Calculated properties

| Compound | Symmetry | Theory | Result |
|---|---|---|---|
| ordered Mg1.5Zn0.5Rh | Cmmm, #65 | r2SCAN | interband ε2 (0.5 eV) 74; interband ε2 (0.75 eV) 38; interband ε2 (1 eV) 31; interband ε2 (1.25 eV) 27; interband ε2 (1.5 eV) 21; interband ε2 (2 eV) 13 |
| Cu3Ga4La2Sn | P-4m2, #115 | r2SCAN | interband ε2 (0.5 eV) 57; interband ε2 (0.75 eV) 32; interband ε2 (1 eV) 23; interband ε2 (1.25 eV) 22; interband ε2 (1.5 eV) 22; interband ε2 (2 eV) 22 |
| BaGa2In4 | Cmmm, #65 | r2SCAN | interband ε2 (3 eV) 12; interband ε2 (5 eV) 2.3 |
| Fe2ScTa | P4/mmm, #123 | r2SCAN | interband ε2 (0.5 eV) 42; interband ε2 (0.75 eV) 31; interband ε2 (1 eV) 29; interband ε2 (1.25 eV) 26; interband ε2 (1.5 eV) 26; interband ε2 (2 eV) 23 |
| Sr2Eu(AsO4)2 | R-3m | r2SCAN | interband ε2 (3 eV) 0.44; interband ε2 (5 eV) 0.10 |
| Ni4Pa3Si4 | Immm, #71 | r2SCAN | interband ε2 (0.5 eV) 48; interband ε2 (0.75 eV) 37; interband ε2 (1 eV) 33; interband ε2 (1.25 eV) 29; interband ε2 (1.5 eV) 28; interband ε2 (2 eV) 24 |
| Ca3IrLa | C2/m, #12 | r2SCAN | interband ε2 (0.5 eV) 51; interband ε2 (0.75 eV) 39; interband ε2 (1 eV) 31; interband ε2 (1.25 eV) 22; interband ε2 (1.5 eV) 17; interband ε2 (2 eV) 7.9 |
| Cd2KP3Zn2 | R-3m, #166 | r2SCAN | interband ε2 (0.5 eV) 0.80; interband ε2 (0.75 eV) 0.61; interband ε2 (1 eV) 0.56; interband ε2 (1.25 eV) 1.3; interband ε2 (1.5 eV) 6.8; interband ε2 (2 eV) 4.7 |
| Cu2O3Sn | Imm2, #44 | r2SCAN | interband ε2 (0.5 eV) 12; interband ε2 (0.75 eV) 7.4; interband ε2 (1 eV) 9.3; interband ε2 (1.25 eV) 9.1; interband ε2 (1.5 eV) 6.6; interband ε2 (2 eV) 4.4 |
| AgAl4RhY2 | Amm2, #38 | r2SCAN | interband ε2 (0.5 eV) 47; interband ε2 (0.75 eV) 29; interband ε2 (1 eV) 22; interband ε2 (1.25 eV) 28; interband ε2 (1.5 eV) 27; interband ε2 (2 eV) 18 |
| AlCaCuGe2 | I-4m2, #119 | r2SCAN | interband ε2 (3 eV) 22; interband ε2 (5 eV) 8.0 |
| Au2Ho5Sb | I4/mcm, #140 | r2SCAN | interband ε2 (3 eV) 7.5; interband ε2 (5 eV) 7.4 |
| BaIr2BP | I4mm | r2SCAN | interband ε2 (0.5 eV) 7.5; interband ε2 (0.75 eV) 14; interband ε2 (1 eV) 15; interband ε2 (1.25 eV) 19; interband ε2 (1.5 eV) 22; interband ε2 (2 eV) 12 |
| GaNi4Zn3 | Pmma, #51 | r2SCAN | interband ε2 (3 eV) 6.4; interband ε2 (5 eV) 8.5 |
| Al2Ba2Si2Sr | Immm, #71 | r2SCAN | interband ε2 (0.5 eV) 5.3; interband ε2 (0.75 eV) 12; interband ε2 (1 eV) 10; interband ε2 (1.25 eV) 12; interband ε2 (1.5 eV) 11; interband ε2 (2 eV) 14 |
| Ag2Y3Zn4 | C2/m, #12 | r2SCAN | interband ε2 (0.5 eV) 85; interband ε2 (0.75 eV) 51; interband ε2 (1 eV) 28; interband ε2 (1.25 eV) 19; interband ε2 (1.5 eV) 16; interband ε2 (2 eV) 8.6 |